Computed values

PBEsol+DMFT predicts that tetragonal CuRhAl<sub>2</sub> (space group P4/mmm) has an electronic specific-heat coefficient γ of 3.156 mJ/(mol K²).
r²SCAN+rVV10 gives monoclinic SnGeS<sub>3</sub> (space group P2<sub>1</sub>/c) a C<sub>V</sub> at 50 K of 38.5 J/(mol K), a C<sub>V</sub> at 100 K of 71.0 J/(mol K), a C<sub>V</sub> at 200 K of 102.0 J/(mol K), a C<sub>V</sub> at 298 K of 113.0 J/(mol K), a C<sub>V</sub> at 600 K of 121.5 J/(mol K) and a C<sub>V</sub> at 1000 K of 123.5 J/(mol K).
r2SCAN predicts that rhombohedral dysprosium formate (Dy(HCO<sub>2</sub>)<sub>3</sub>) (space group R3m) has a vibrational entropy at 50 K of 12 J/(mol K), a vibrational entropy at 100 K of 51 J/(mol K), a vibrational entropy at 200 K of 131 J/(mol K), a vibrational entropy at 298 K of 195 J/(mol K), a vibrational entropy at 600 K of 335 J/(mol K) and a vibrational entropy at 1000 K of 465 J/(mol K).
r2SCAN gives Ca2MnIr2 (space group C2/c) an energy above the hull (EAH) of 0.0 meV/atom, an atomisation energy per atom of 4.77 eV per atom, a Fermi-level density of states of 0.70 per eV per atom, a bare Sommerfeld coefficient of 8.20 mJ/(mol K²), a D<sub>calc</sub> of 8.26 g/cm^3 and a formation energy E<sub>f</sub> calculated with spin–orbit coupling (SOC) of -0.428 eV per atom.
r²SCAN+rVV10 gives Na2Sn3Te6 (space group C2/m) an energy above the hull (EAH) of 34 meV/atom, an atomisation energy per atom of 2.97 eV per atom, a Fermi-level density of states of 0.40 per eV per atom, a bare Sommerfeld coefficient of 10.2 mJ/(mol K²), a D<sub>calc</sub> of 5.50 g/cm^3 and a formation energy E<sub>f</sub> calculated with spin–orbit coupling (SOC) of -0.450 eV per atom.
r²SCAN+rVV10 gives monoclinic MnPdTe<sub>4</sub> (space group P2/m) an energy above the hull (EAH) of 25 meV/atom, an atomisation energy per atom of 3.34 eV per atom, a Fermi-level density of states of 0.41 per eV per atom, a bare Sommerfeld coefficient of 5.82 mJ/(mol K²), a D<sub>calc</sub> of 7.30 g/cm^3 and a formation energy E<sub>f</sub> calculated with spin–orbit coupling (SOC) of -0.353 eV per atom.
In experiments on BeTe (F-43m), the density is 5.09 g/cm³ and the bulk modulus is 66.8 GPa. r2SCAN predicts that BeTe (space group F-43m) has a 300 K volume of 22.92 Å3/atom, a density at 300 K of 4.95 g/cm^3, a static bulk modulus of 59 GPa, a volumetric elastic modulus at 0 K of 58 GPa, a volumetric elastic modulus at 300 K of 57 GPa and a C<sub>p</sub>(300 K) of 42.0 J/(mol K).
PBEsol+DMFT predicts that L10 CoPt has an electronic specific-heat coefficient γ of 45.28 mJ/(mol K²).
PBEsol+DMFT at 600 K with a fixed double counting predicts that tetragonal Ti<sub>2</sub>V<sub>5</sub>Al (space group P4/mmm) (double counting: fixed, bands: pbesol, kelvin: 600) has a magnetic-ion PDOS normalized to the total DOS at the poorer DMFT gap edge (0 when the gap is absent or determined by a wide band) of 0.00 % and an electronic heat capacity coefficient by DMFT of 56 mJ/(mol K²).
r²SCAN, harmonic predicts that rhombohedral MgAl<sub>3</sub> (space group R-3m) has a band-edge frequency ratio f<sub>upper</sub>/f<sub>lower</sub> of the first phononic bandgap calculated with r2SCAN (1 if no gap exists) of 1, a vibrational zero-point energy at the r²SCAN level of 39.2 meV/atom and a r2SCAN vibrational entropy at 298 K of 108.0 J/(mol K).
PBEsol+DMFT gives orthorhombic TiRh<sub>5</sub> (space group Cmmm) an electronic specific-heat coefficient γ of 19.050 mJ/(mol K²).
r²SCAN+rVV10 gives monoclinic Te<sub>3</sub>Se (space group C2/m) an energy above the hull (EAH) of 98 meV/atom, an atomisation energy per atom of 2.47 eV per atom, a Fermi-level density of states of 0.51 per eV per atom, a bare Sommerfeld coefficient of 4.80 mJ/(mol K²), a D<sub>calc</sub> of 6.48 g/cm^3 and a formation energy E<sub>f</sub> calculated with spin–orbit coupling (SOC) of 0.080 eV per atom.
r2SCAN predicts that Mg4RhPt2Au (space group R-3m) has an energy above the hull (EAH) of 32 meV/atom, an atomisation energy per atom of 4.10 eV per atom, a Fermi-level density of states of 0.46 per eV per atom, a bare Sommerfeld coefficient of 8.64 mJ/(mol K²), a D<sub>calc</sub> of 10.44 g/cm^3 and a formation energy E<sub>f</sub> calculated with spin–orbit coupling (SOC) of -0.702 eV per atom.
r2SCAN gives orthorhombic Cr<sub>3</sub>MnB<sub>4</sub> (space group Pmm2) an energy above the hull (EAH) of 14 meV/atom, an atomisation energy per atom of 5.23 eV per atom, a Fermi-level density of states of 0.48 per eV per atom, a bare Sommerfeld coefficient of 9.04 mJ/(mol K²) and a D<sub>calc</sub> of 6.35 g/cm^3.
r2SCAN gives O3-type NaVS<sub>2</sub> a C<sub>V</sub> at 50 K of 16.8 J/(mol K), a C<sub>V</sub> at 100 K of 51.2 J/(mol K), a C<sub>V</sub> at 200 K of 82.0 J/(mol K), a C<sub>V</sub> at 298 K of 91.2 J/(mol K), a C<sub>V</sub> at 600 K of 97.6 J/(mol K) and a C<sub>V</sub> at 1000 K of 98.8 J/(mol K).
PBEsol+DMFT gives TaNbMoRh (space group F-43m) an electronic specific-heat coefficient γ of 10.508 mJ/(mol K²).